Calculated properties

1. Mg3In12Sn (P4/mmm): DFT-r2SCAN indium 5s occupation number per atom 1.3, centre of gravity of the occupied In 5s states with respect to the Fermi energy -4.82 eV, indium 5p occupation number per atom 2.0, centre of gravity of the occupied In 5p states with respect to the Fermi energy -3.51 eV, tin 5s occupation number per atom 1.6, centre of gravity of the occupied Sn 5s states with respect to the Fermi energy -6.37 eV
2. ZrNiB4 (#55): DFT-r2SCAN zirconium 4d occupation number per atom 2.9, centre of gravity of the occupied Zr 4d states with respect to the Fermi energy -4.16 eV, nickel 3d occupation number per atom 8.7, centre of gravity of the occupied Ni 3d states with respect to the Fermi energy -3.00 eV, boron 2p occupation number per atom 2.6, centre of gravity of the occupied B 2p states with respect to the Fermi energy -5.39 eV
3. KIO2Cl2 (#63): r²SCAN+rVV10 potassium 3p occupation number per atom 6.0, K 3p-band center vs. VBM (occupied states) -10.93 eV, iodine 5p occupation number per atom 2.4, I 5p-band center vs. VBM (occupied states) -4.59 eV, chlorine 3p occupation number per atom 5.5, Cl 3p-band center vs. VBM (occupied states) -0.80 eV
4. KLiNd2Mo4O16 (#15): DFT-r2SCAN oxygen 2p occupation number per atom 4.8, O 2p-band center vs. VBM (occupied states) -2.09 eV